At the r2SCAN + SOC level, positive charge carriers (holes) in ullmannite-type BiIrTe (remark: The undoped crystal's own electrons and holes change the coefficient by 10 μV/K or more up to 10¹⁸ per cm³ at 600 K and up to 10¹⁹ at 900 K, and the second set's often at heavier doping and lower temperature too. Those values hang on the gap, and on giving electrons and holes the same relaxation time. r2SCAN usually makes a gap too narrow. HSE06 gives these bands a gap of 0.86 eV) shows a maximum S²σ/τ at 300 K of 14 ×10¹⁰ W/(m K² s), a maximum S²σ/τ at 600 K of 37 ×10¹⁰ W/(m K² s) and a maximum S²σ/τ at 900 K of 52 ×10¹⁰ W/(m K² s).
According to HSE06 + SOC, positive charge carriers (holes) in CsCd(NO$_{2}$)$_{3}$ in R3 has a maximum S²σ/τ at 300 K of 25 ×10¹⁰ W/(m K² s), a maximum S²σ/τ at 600 K of 44 ×10¹⁰ W/(m K² s) and a maximum S²σ/τ at 900 K of 58 ×10¹⁰ W/(m K² s).
At the r2SCAN + SOC level, positive charge carriers (holes) in SrS$_{2}$O$_{7}$ in P-1 (remark: The holes are so heavy that they may hop rather than move in bands, which the calculation assumes) shows a maximum S²σ/τ at 300 K of 3.4 ×10¹⁰ W/(m K² s).
At the HSE06 + SOC level, holes in CaNb2O6 in Pbam shows a maximum S²σ/τ at 300 K of 11 ×10¹⁰ W/(m K² s), a maximum S²σ/τ at 600 K of 24 ×10¹⁰ W/(m K² s) and a maximum S²σ/τ at 900 K of 36 ×10¹⁰ W/(m K² s).
At the HSE06 + SOC level, conduction-band electrons in IrN$_{2}$ in P2$_{1}$/c shows a maximum S²σ/τ at 300 K of 17 ×10¹⁰ W/(m K² s), a maximum S²σ/τ at 600 K of 42 ×10¹⁰ W/(m K² s) and a maximum S²σ/τ at 900 K of 66 ×10¹⁰ W/(m K² s).
At the HSE06 + SOC level, conduction-band electrons in AgAsSe$_{2}$ in R-3m shows a maximum S²σ/τ at 300 K of 25 ×10¹⁰ W/(m K² s), a maximum S²σ/τ at 600 K of 81 ×10¹⁰ W/(m K² s) and a maximum S²σ/τ at 900 K of 150 ×10¹⁰ W/(m K² s).
According to r2SCAN + SOC, conduction-band electrons in ordered In$_{0.125}$Ga$_{0.875}$As in F-43m (remark: The undoped crystal's own electrons and holes change the coefficient by 10 μV/K or more up to 10¹⁸ per cm³ at 900 K, and the second set's often at heavier doping and lower temperature too. Those values hang on the gap, and on giving electrons and holes the same relaxation time. r2SCAN usually makes a gap too narrow. HSE06 gives these bands a gap of 1.00 eV) has a peak thermoelectric power factor per relaxation time at 600 K for a thermopower magnitude of 100 μV/K or more of 2.2 ×10¹⁰ W/(m K² s).
According to HSE06 + SOC, holes in TaON in C2/m has a maximum S²σ/τ at 300 K of 19 ×10¹⁰ W/(m K² s), a maximum S²σ/τ at 600 K of 25 ×10¹⁰ W/(m K² s) and a maximum S²σ/τ at 900 K of 26 ×10¹⁰ W/(m K² s).
At the r2SCAN + SOC level, positive charge carriers (holes) in 1T-TiSe$_{2}$ in P-3m1 (remark: The undoped crystal's own electrons and holes change the coefficient by 10 μV/K or more up to 10²⁰ per cm³ at 300 K, up to 10²¹ at 600 K and up to 10²¹ at 900 K, and the second set's often at heavier doping and lower temperature too. Those values, of which some even have their sign reversed, hang on the overlap, and on giving electrons and holes the same relaxation time. r2SCAN can close a real gap. HSE06 gives these bands no gap) shows a maximum S²σ/τ at 300 K of 3.1 ×10¹⁰ W/(m K² s), a maximum S²σ/τ at 600 K of 7.6 ×10¹⁰ W/(m K² s) and a maximum S²σ/τ at 900 K of 9.5 ×10¹⁰ W/(m K² s).
At the r2SCAN + SOC level, electrons in CaTiTeO6 in P312 shows a maximum S²σ/τ at 300 K of 4.9 ×10¹⁰ W/(m K² s), a maximum S²σ/τ at 600 K of 13 ×10¹⁰ W/(m K² s) and a maximum S²σ/τ at 900 K of 18 ×10¹⁰ W/(m K² s).
At the r2SCAN + SOC level, positive charge carriers (holes) in Cu$_{2}$ZnSiSe$_{3}$S in Cm (remark: The undoped crystal's own electrons and holes change the coefficient by 10 μV/K or more up to 10¹⁸ per cm³ at 900 K, and the second set's often at heavier doping and lower temperature too. Those values hang on the gap, and on giving electrons and holes the same relaxation time. r2SCAN usually makes a gap too narrow. HSE06 gives these bands a gap of 1.75 eV) shows a peak thermoelectric power factor per relaxation time at 300 K for a thermopower magnitude of 100 μV/K or more of 12 ×10¹⁰ W/(m K² s).
At the r2SCAN + SOC level, positive charge carriers (holes) in Rb$_{2}$O$_{2}$ in Immm shows a maximum S²σ/τ at 300 K of 6.6 ×10¹⁰ W/(m K² s), a maximum S²σ/τ at 600 K of 16 ×10¹⁰ W/(m K² s) and a maximum S²σ/τ at 900 K of 22 ×10¹⁰ W/(m K² s).
According to HSE06 + SOC, holes in Mg2Al2Te2S3 in P-3m1 has a maximum S²σ/τ at 300 K of 3.6 ×10¹⁰ W/(m K² s), a maximum S²σ/τ at 600 K of 8.9 ×10¹⁰ W/(m K² s) and a maximum S²σ/τ at 900 K of 14 ×10¹⁰ W/(m K² s).
According to HSE06 + SOC, conduction-band electrons in Ba$_{2}$ZnBi$_{2}$ in Ibam has a peak thermoelectric power factor per relaxation time at 900 K for a thermopower magnitude of 100 μV/K or more of 26 ×10¹⁰ W/(m K² s).
According to r2SCAN + SOC, electrons in BiAl2S4 in P4/nnc has a maximum S²σ/τ at 300 K of 5.7 ×10¹⁰ W/(m K² s), a maximum S²σ/τ at 600 K of 6.5 ×10¹⁰ W/(m K² s) and a maximum S²σ/τ at 900 K of 5.5 ×10¹⁰ W/(m K² s).
At the HSE06 + SOC level, holes in beta-AuSe in C2/m shows a peak thermoelectric power factor per relaxation time at 300 K for a thermopower magnitude of 100 μV/K or more of 10 ×10¹⁰ W/(m K² s).
According to r2SCAN + SOC, conduction-band electrons in Cu$_{2}$HfSe$_{3}$ in C2/m (remark: The undoped crystal's own electrons and holes change the coefficient by 10 μV/K or more up to 10¹⁸ per cm³ at 600 K and up to 10¹⁹ at 900 K, and the second set's often at heavier doping and lower temperature too. Those values hang on the gap, and on giving electrons and holes the same relaxation time. r2SCAN usually makes a gap too narrow) has a peak thermoelectric power factor per relaxation time at 300 K for a thermopower magnitude of 100 μV/K or more of 8.0 ×10¹⁰ W/(m K² s).
According to HSE06 + SOC, positive charge carriers (holes) in ordered Ge$_{0.125}$Si$_{0.875}$O$_{2}$ in P3$_{1}$21 (remark: The holes are so heavy that they may hop rather than move in bands, which the calculation assumes) has a maximum S²σ/τ at 300 K of 3.6 ×10¹⁰ W/(m K² s), a maximum S²σ/τ at 600 K of 6.2 ×10¹⁰ W/(m K² s) and a maximum S²σ/τ at 900 K of 7.2 ×10¹⁰ W/(m K² s).
At the HSE06 + SOC level, holes in Sc3AlO6 in R-3 shows a maximum S²σ/τ at 300 K of 24 ×10¹⁰ W/(m K² s), a maximum S²σ/τ at 600 K of 29 ×10¹⁰ W/(m K² s) and a maximum S²σ/τ at 900 K of 31 ×10¹⁰ W/(m K² s).
At the HSE06 + SOC level, holes in BaCaZr2O6 in Imm2 shows a maximum S²σ/τ at 300 K of 23 ×10¹⁰ W/(m K² s), a maximum S²σ/τ at 600 K of 37 ×10¹⁰ W/(m K² s) and a maximum S²σ/τ at 900 K of 43 ×10¹⁰ W/(m K² s).
At the r2SCAN + SOC level, positive charge carriers (holes) in Y$_{3}$InO$_{6}$ in R-3 shows a maximum S²σ/τ at 300 K of 17 ×10¹⁰ W/(m K² s), a maximum S²σ/τ at 600 K of 23 ×10¹⁰ W/(m K² s) and a maximum S²σ/τ at 900 K of 24 ×10¹⁰ W/(m K² s).
At the HSE06 + SOC level, positive charge carriers (holes) in PtSO$_{4}$ in P4$_{2}$/m shows a maximum S²σ/τ at 300 K of 13 ×10¹⁰ W/(m K² s), a maximum S²σ/τ at 600 K of 22 ×10¹⁰ W/(m K² s) and a maximum S²σ/τ at 900 K of 23 ×10¹⁰ W/(m K² s).
According to HSE06 + SOC, positive charge carriers (holes) in ordered GeSe$_{0.5}$S$_{1.5}$ in Cm has a maximum S²σ/τ at 300 K of 16 ×10¹⁰ W/(m K² s), a maximum S²σ/τ at 600 K of 29 ×10¹⁰ W/(m K² s) and a maximum S²σ/τ at 900 K of 32 ×10¹⁰ W/(m K² s).
At the HSE06 + SOC level, positive charge carriers (holes) in In$_{2}$Te$_{3}$ in I4$_{1}$md shows a peak thermoelectric power factor per relaxation time at 300 K for a thermopower magnitude of 100 μV/K or more of 2.6 ×10¹⁰ W/(m K² s) and a peak thermoelectric power factor per relaxation time at 600 K for a thermopower magnitude of 100 μV/K or more of 13 ×10¹⁰ W/(m K² s).
At the r2SCAN + SOC level, conduction-band electrons in RuAsP in Pmn2$_{1}$ (remark: The undoped crystal's own electrons and holes change the coefficient by 10 μV/K or more up to 10¹⁸ per cm³ at 600 K and up to 10¹⁹ at 900 K, and the second set's often at heavier doping and lower temperature too. Those values, of which some even have their sign reversed, hang on the gap, and on giving electrons and holes the same relaxation time. r2SCAN usually makes a gap too narrow. HSE06 gives these bands a gap of 0.98 eV) shows a peak thermoelectric power factor per relaxation time at 600 K for a thermopower magnitude of 100 μV/K or more of 26 ×10¹⁰ W/(m K² s).
At the HSE06 + SOC level, conduction-band electrons in InGeTaO$_{6}$ in P-31c shows a maximum S²σ/τ at 300 K of 9.0 ×10¹⁰ W/(m K² s), a maximum S²σ/τ at 600 K of 27 ×10¹⁰ W/(m K² s) and a maximum S²σ/τ at 900 K of 41 ×10¹⁰ W/(m K² s).
At the r2SCAN + SOC level, conduction-band electrons in ordered In$_{0.5}$Ga$_{1.5}$O$_{3}$ in P-1 shows a maximum S²σ/τ at 300 K of 2.0 ×10¹⁰ W/(m K² s), a maximum S²σ/τ at 600 K of 5.7 ×10¹⁰ W/(m K² s) and a maximum S²σ/τ at 900 K of 10 ×10¹⁰ W/(m K² s).
At the r2SCAN + SOC level, conduction-band electrons in CaInNbO$_{5}$ in C2/c shows a maximum S²σ/τ at 300 K of 3.1 ×10¹⁰ W/(m K² s), a maximum S²σ/τ at 600 K of 10 ×10¹⁰ W/(m K² s) and a maximum S²σ/τ at 900 K of 19 ×10¹⁰ W/(m K² s).
According to r2SCAN + SOC, positive charge carriers (holes) in Ba$_{2}$Pb in Pnma (remark: The undoped crystal's own electrons and holes change the coefficient by 10 μV/K or more up to 10¹⁸ per cm³ at 300 K, up to 10¹⁹ at 600 K and up to 10²⁰ at 900 K, and the second set's often at heavier doping and lower temperature too. Those values, of which some even have their sign reversed, hang on the gap, and on giving electrons and holes the same relaxation time. r2SCAN usually makes a gap too narrow) has a maximum S²σ/τ at 300 K of 4.1 ×10¹⁰ W/(m K² s), a maximum S²σ/τ at 600 K of 11 ×10¹⁰ W/(m K² s) and a maximum S²σ/τ at 900 K of 13 ×10¹⁰ W/(m K² s).
According to r2SCAN + SOC, electrons in LiBaZr2F11 in I4/m (remark: The electrons are so heavy that they may hop rather than move in bands, which the calculation assumes) has a maximum S²σ/τ at 300 K of 1.9 ×10¹⁰ W/(m K² s), a maximum S²σ/τ at 600 K of 1.9 ×10¹⁰ W/(m K² s) and a maximum S²σ/τ at 900 K of 2.7 ×10¹⁰ W/(m K² s).
At the HSE06 + SOC level, positive charge carriers (holes) in In$_{2}$Ti$_{2}$O$_{7}$ in C2/m shows a maximum S²σ/τ at 300 K of 36 ×10¹⁰ W/(m K² s), a maximum S²σ/τ at 600 K of 47 ×10¹⁰ W/(m K² s) and a maximum S²σ/τ at 900 K of 50 ×10¹⁰ W/(m K² s).
At the HSE06 + SOC level, holes in BaAg2SiTe2Se2 in C2 shows a maximum S²σ/τ at 300 K of 2.6 ×10¹⁰ W/(m K² s), a maximum S²σ/τ at 600 K of 7.1 ×10¹⁰ W/(m K² s) and a maximum S²σ/τ at 900 K of 13 ×10¹⁰ W/(m K² s).